SrCaPd4Sn2 (space group P-6m2) | r2SCAN meta-GGA | E_hull 20 meV/atom | cohesive energy 4.09 eV atom⁻¹ | density of states at the Fermi energy 0.50 per eV per atom | band value of the electronic specific heat coefficient 9.52 mJ/(mol K²) | volumetric mass density 7.36 g/cm^3 | ΔE_f with SOC -0.732 eV atom⁻¹
La2CuGa7 (space group P-4m2, #115) | r2SCAN meta-GGA | E_hull 16 meV/atom | cohesive energy 3.74 eV atom⁻¹ | density of states at the Fermi energy 0.18 per eV per atom | band value of the electronic specific heat coefficient 4.2 mJ/(mol K²) | volumetric mass density 7.01 g/cm^3
Sc2PtSn (space group P4/mmm, #123) | r2SCAN meta-GGA | E_hull 117 meV/atom | cohesive energy 5.18 eV atom⁻¹ | density of states at the Fermi energy 0.45 per eV per atom | band value of the electronic specific heat coefficient 4.28 mJ/(mol K²) | volumetric mass density 8.26 g/cm^3 | ΔE_f with SOC -0.914 eV atom⁻¹
La3Pd (space group Pnma) | r2SCAN meta-GGA | E_hull 8 meV/atom | cohesive energy 4.41 eV atom⁻¹ | density of states at the Fermi energy 0.95 per eV per atom | band value of the electronic specific heat coefficient 8.92 mJ/(mol K²) | volumetric mass density 6.74 g/cm^3